junction between Si1−xGex (x = 0.375) and Ge, strained to Ge (110) by HSE06 + spin-orbit coupling => barrier height for electrons going from the first layer to the second layer 0.226 eV, barrier height for holes going from the first layer to the second layer -0.377 eV, theoretical band gap of the first layer 0.867 eV, theoretical band gap of the second layer 0.716 eV
orthorhombic Ag5Ni (Cmmm, No. 65), (001) biaxial strain, ε = +1.5% by DFT-r2SCAN => lowest zone-centre optic mode frequency (negative when imaginary) 83.28 cm-1
rhombohedral Al3Re9Hf4Sc2 (R-3m, No. 166) by DFT-r2SCAN => magnetic moment 0.00 Bohr magnetons per atom
L12 Mg3In (Pm-3m) by rev-vdW-DF2 => theoretical E_gap 0.00 eV [lab value: band gap = 0 eV (AuCu3 type, a metal, no gap)]